DFT results

Compound	Space group	System	Functional	Remark	Result	experimental value
WF5	C2/c, #15	-	r²SCAN+U+rVV10 shifted to the HSE06 gap	-	n(0) 1.70; ε_inf 2.89; refractive index n (λ = 589 nm) 1.73; long-wavelength Δn 0.112; double refraction for 589 nm light 0.139; direct absorption onset at α = 1 μm⁻¹ 2.65 eV	-
Ti2VMo2	R-3m, #166	-	r²SCAN+rVV10	-	shear modulus 51 GPa; Young's modulus 140 GPa	-
Li2SrMnBr6	R3	-	r²SCAN+U+rVV10	-	ab-plane effective electron mass 11 m₀; electron m* (∥ c) 21 m₀	-
cobalt monoboride (001) covered by Ag3Sn(100)	-	-	r²SCAN+rVV10	-	interfacial work of separation 2.72 J/m2; minimum distance across the interface d_min 2.49 Å; Φ(Ag3Sn) − Φ(CoB) -0.35 eV	-
Ge2O3	R-3	-	r²SCAN+rVV10 and r²SCAN	-	electron Fröhlich parameter αe 2.21; Eb (electron polaron) 173 meV; electron polaron mass 1.9 m₀; αh 1.66; stabilisation energy of the hole polaron 130 meV; hole polaron effective mass 0.96 m₀	-
Cu5Zn8	I-43m, #217	-	r²SCAN+rVV10	-	calculated band gap 0.00 eV	band gap = 0 eV (metallic, no gap)
(11-26) BiGaSe2 surface	R-3m, #166	-	r²SCAN+rVV10	-	E_surf 0.31 J/m2	-
ThHTeBr	R3m, #160	-	r²SCAN+rVV10	-	VB1–VB2 splitting 0.23 eV	-
Li4BeF6	Cc, #9	-	r2SCAN meta-GGA	-	mean Bader basin volume V_Bader of Li 3.1 Å³; mean Bader basin volume V_Bader of Be 1.2 Å³; mean Bader basin volume V_Bader of F 16.0 Å³	-
TaNi2Au	I-4m2, #119	-	r2SCAN meta-GGA	metallic, and in good metals electrons carry most of the heat	B/G 3.76; longitudinal acoustic velocity 4.53 km/s; shear sound velocity 2.01 km/s; vm 2.27 km/s; characteristic Debye temperature Θ 282 K; minimum lattice thermal conductivity 0.83 W m⁻¹ K⁻¹	-
Co3Ni	P-6m2, #187	-	r2SCAN meta-GGA	-	interband contribution to ε2 at 0.5 eV 43; interband contribution to ε2 at 0.75 eV 27; interband contribution to ε2 at 1 eV 27; interband contribution to ε2 at 1.25 eV 31; interband contribution to ε2 at 1.5 eV 40; interband contribution to ε2 at 2 eV 31	-
Sn2O(CN2)	Pccn	-	r2SCAN meta-GGA	-	bulk elastic modulus 26 GPa	-
germanium(111) covered by nickel arsenide (10-10)	-	-	r²SCAN+rVV10	-	minimum distance across the interface d_min 2.41 Å; interface dipole potential 0.36 eV	-
melt-quenched amorphous Ge24Te21Se55 (at.%)	-	-	r²SCAN+rVV10	a learned potential made the glass; this method failed its lab check; its conductivities tend to be low	AF thermal conductivity at 600 K 0.132 W m⁻¹ K⁻¹	-
Na2SnBi	P4/mmm	(101) surface	r²SCAN+rVV10	-	E_surf 0.45 J/m2	-
Ti4Ge3Si	P21/m	-	r2SCAN meta-GGA	-	reflectance at a wavelength of 450 nm 42 %; reflectance at a wavelength of 550 nm 48 %; reflectance at a wavelength of 633 nm 51 %; reflectance at a wavelength of 650 nm 51 %	-
Hf3Fe2In	P4/mmm, #123	-	r2SCAN meta-GGA	-	interband contribution to ε2 at 0.5 eV 43; interband contribution to ε2 at 0.75 eV 30; interband contribution to ε2 at 1 eV 21; interband contribution to ε2 at 1.25 eV 20; interband contribution to ε2 at 1.5 eV 19; interband contribution to ε2 at 2 eV 22	-
La2PdCu3	Fmmm, #69	-	r2SCAN meta-GGA	-	unscreened plasma energy of the conduction electrons 4.28 eV; lowest of the three principal unscreened plasma energies 3.67 eV; lowest plasmon energy ħω_pl 11.23 eV; plasmonic FOM (−Re ε/Im ε) at 633 nm 0.57; solar absorptance of an opaque sample 38 %; VLT (10 nm film) 39 %	-
In2Sn3F8	C2/c	119Sn Mössbauer spectrum	r²SCAN+rVV10	-	average Mössbauer isomer shift (IS) referenced to CaSnO3 or SnO2 3.13 mm/s	-
Au2AgCu	P4/mmm	-	PET-MAD-S 1.6 (machine-learned potential)	-	lowest zone-center optical phonon frequency (negative if imaginary) 61.54 cm^-1	-
Cs2Li2HfTe4	C222, #21	-	r²SCAN+rVV10 shifted to the HSE06 gap	-	calculated energy difference ΔE (absorption onset minus band gap) 0.59 eV; direct absorption onset at α = 10 μm⁻¹ 3.25 eV; optical absorption coefficient for vertical transitions at a wavelength of 589 nm 0.00 per μm; ideal solar conversion efficiency of a 0.5 micron thick PV cell without phonon-assisted absorption 4.5 %	-
AuAsTe2	P2	-	r²SCAN+rVV10	-	layer exfoliation energy 24.7 meV/Å^2; energy cost per atom of exfoliating a layer 168 meV per atom; monolayer ionization energy 4.79 eV	-
HfSe	P63/mmc	-	r2SCAN meta-GGA	-	real part of the dielectric function at 633 nm 1.4; imaginary part of the dielectric function at 633 nm 17	-
Sr6IrN	C2/m, #12	-	r²SCAN+rVV10	-	elastic modulus c44 9.3 GPa; elastic modulus c55 20.9 GPa; elastic modulus c66 10.3 GPa; elastic modulus c15 -1.5 GPa; elastic modulus c25 -0.1 GPa; elastic modulus c35 1.8 GPa	-